Q: What does r2SCAN+D4 give for H2Cl2O5 (space group Cmc21)?
A: The unit cell volume (36 atoms) is 492.1 Å³ and the volume per atom is 13.67 Å³.

Task: estimate the rVV10 result for Re4S3Se5 (space group P3m1).
Answer: unit cell volume 236.5 Å³ and number of formula units Z 1

Q: What does DFT-PBE give for trigonal HfTa2V6 (space group P-3m1)?
A: The unit cell volume is 278.8 Å³ and the number of formula units Z is 2.

Q: What does PW91 give for Pt2HgTe3 (space group P-3m1)?
A: The unit cell volume is 309.3 Å³ and the number of formula units Z is 2.

Q: What does SCAN give for hexagonal IrAg (space group P-6m2)?
A: The unit cell volume (Z = 1) is 30.31 Å³.

Task: estimate the DFT-HSE06 result for D03 TaW3.
Answer: unit cell volume 259.8 Å³ and number of atoms in the cell 16

Task: estimate the DFT-r2SCAN result for monoclinic lithium rubidium molybdate (space group Cc).
Answer: unit cell volume (28 atoms) 516.0 Å³

Task: estimate the DFT-PBEsol result for rhombohedral magnesium orthotellurate (space group R-3).
Answer: unit cell volume (hexagonal axes, Z = 6) 666.6 Å³ and volume per atom 11.11 Å³

Q: What does PET-OMat-S (machine-learned potential) give for chalcopyrite BeGeAs2?
A: The unit cell volume (16 atoms) is 325.1 Å³ and the volume per atom is 20.32 Å³.

Q: What does r2SCAN+rVV10 give for triclinic C14H12O3 (space group P-1)?
A: The unit cell volume (58 atoms) is 531.9 Å³.

Task: estimate the DFT-r2SCAN result for tetragonal ZnHfRuO6 (space group P-42_1m).
Answer: unit cell volume (Z = 2) 207.4 Å³

Q: What does DFT (LDA) give for tetragonal BaRh2Ge2 (space group I4/mmm)?
A: The unit cell volume (10 atoms) is 200.6 Å³.

Task: estimate the DFT (LDA) result for monoclinic Ni2AuAgSn4 (space group P2/m).
Answer: unit cell volume 150.1 Å³, number of formula units Z 1 and volume per atom 18.76 Å³

Q: What does DFT-r2SCAN give for monoclinic Sr6Pd2PtN (space group P2_1/c)?
A: The unit cell volume (Z = 2) is 591.0 Å³.

Q: What does DFT (LDA) give for fcc elemental ruthenium?
A: The unit cell volume (4 atoms) is 52.69 Å³.

Q: What does DFT-r2SCAN give for orthorhombic Ca2Pt2Zn (space group Immm)?
A: The unit cell volume is 208.5 Å³, the number of atoms in the cell is 10 and the volume per atom is 20.85 Å³.

Task: estimate the r2SCAN+rVV10 result for monoclinic NaSrAuSe2 (space group P2/c).
Answer: unit cell volume 269.3 Å³ and number of atoms in the cell 10

Q: What does DFT (LDA) give for IrPtGe (space group F-43m)?
A: The unit cell volume (Z = 4) is 188.2 Å³.

Task: estimate the DFT-r2SCAN result for rhombohedral Hf2BBi2 (space group R-3m).
Answer: unit cell volume (hexagonal axes) 359.5 Å³ and number of atoms in the cell 15

Task: estimate the SevenNet-0 (machine-learned potential) result for tetragonal HfZr2TiO8 (space group P-4m2).
Answer: unit cell volume 134.3 Å³ and number of atoms in the cell 12

Task: estimate the optB88-vdW result for cubic ytterbium monoarsenide (space group Fm-3m).
Answer: unit cell volume (Z = 4) 193.9 Å³ and volume per atom 24.24 Å³

Task: estimate the r2SCAN+rVV10 result for trigonal Rb3Mg2SnBr9 (space group P-3m1).
Answer: unit cell volume (Z = 1) 486.1 Å³

Q: What does DFT-r2SCAN give for monoclinic Ba2GeSe4 (space group P2_1/m)?
A: The unit cell volume is 441.9 Å³ and the number of atoms in the cell is 14.

Q: What does DFT-r2SCAN give for orthorhombic Sr3Al5P (space group Cmcm)?
A: The unit cell volume (Z = 4) is 954.4 Å³.